At the PET-OMat-S (machine-learned potential) level, CoPt4 (I4/m) shows a unit cell volume (10 atoms) of 148.5 Å³ and a volume per atom of 14.85 Å³.